Calculated properties

With r2SCAN with spin–orbit coupling, we obtain for mobile electrons in cesium cadmium nitrite in #146 (remark: The electrons are so heavy that they may hop rather than move in bands, which the calculation assumes) a Seebeck coefficient at 900 K (doping 1e+18 per cm³) of -900 μV/K, a Seebeck coefficient at 900 K (doping 1e+19 per cm³) of -702 μV/K, a Seebeck coefficient at 900 K (doping 1e+20 per cm³) of -503 μV/K and a Seebeck coefficient at 900 K (doping 1e+21 per cm³) of -303 μV/K.

Calculations on a (201) slab of Mg₂HfSn₂Se₈ in #78 with r2SCAN+rVV10 (remark: perhaps lowered by a distortion) yield a surface energy of 0.51 J/m².

With SevenNet-l3i5 (machine-learned potential), we obtain for Nb₃Ru₄Cu in #139 (-3.6% biaxial strain in the (001) plane) a volume of 15.2 Å³ per atom.

Calculations on YCu₂GeSi in #107 with r²SCAN yield a permittivity at 633 nm (ε1) of -0.15 and a permittivity at 633 nm (ε2) of 18.

Calculations on Cs₂NpBr₆ in #225 with r2SCAN+rVV10 yield a magnetic moment of 0.00 μB per atom.

Calculations on Na₈Ag₃ in #166 with r2SCAN+rVV10 yield a mean ε2 of the transitions between bands from 800 to 2500 nm of 30.8, a mean absorption of a small sphere in water from 700 to 1350 nm of 2.7 μm² per μm³ and a mean absorption of a small sphere in water from 400 to 700 nm of 50.9 μm² per μm³.

With GGA-PBEsol, we obtain for MgCdGe₂As₄ in #82 (+1% uniaxial strain along [100]) a lowest optical phonon at the zone centre (negative if imaginary) of 50.03 cm⁻¹.

Calculations on holes in W₃MoSe₄S₄ in #187 with r2SCAN with spin–orbit coupling (remark: The undoped crystal's own electrons and holes change the coefficient by 10 μV/K or more up to 10¹⁹ per cm³ at 900 K, and the second set's often at heavier doping and lower temperature too. Those values hang on the gap, and on giving electrons and holes the same relaxation time. r2SCAN usually makes a gap too narrow. HSE06 gives these bands a gap of 0.95 eV) yield a Seebeck coefficient at 600 K (doping 1e+18 per cm³) of 516 μV/K, a Seebeck coefficient at 600 K (doping 1e+19 per cm³) of 329 μV/K, a Seebeck coefficient at 600 K (doping 1e+20 per cm³) of 158 μV/K and a Seebeck coefficient at 600 K (doping 1e+21 per cm³) of 66 μV/K.

Calculations on NbIrSe₄ in #8 with r2SCAN and r2SCAN+rVV10 yield a static dielectric constant of 20.9.

With r2SCAN+rVV10, we obtain for Lu₂CBr₂ in #166 a mean Bader charge (Lu) of 1.85 e, a mean Bader charge (C) of -2.29 e and a mean Bader charge (Br) of -0.71 e.

With r²SCAN, we obtain for V₂W in #164 a magnetisation of 0.10 T and a spin polarisation at Fermi level of -12 %.

With r²SCAN, we obtain for ZrNb₂Al₂ in #127 (remark: metallic, and in good metals electrons carry most of the heat) a bulk over shear modulus of 1.49, a longitudinal sound speed of 6.72 km/s, a transverse sound speed of 4.00 km/s, a mean sound speed of 4.43 km/s, a Debye temperature of 502 K and a minimum lattice thermal conductivity of 1.2 W/(m K).

Calculations on In2GaAl2N5 in I-4m2 with PET-OMAD-S (machine-learned potential) yield a volume of 12.5 Å³ per atom.

Calculations on a (112̄0) slab of MgLu₂TiO₆ in #148 (5.4 Å film) with r2SCAN+rVV10 yield a calculated band gap of 3.86 eV.

Calculations on LaHfIr₂Al in #119 with r²SCAN yield a volume of 20.6 Å³ per atom.

Calculations on Pb2Sn3HgSe6 in Cm with GGA-PBEsol yield a calculated band gap of 0.00 eV.